1. CrMn2GaC (chromium manganese gallium carbide) (P4/mmm): r2SCAN states at the Fermi level 0.38 per eV per atom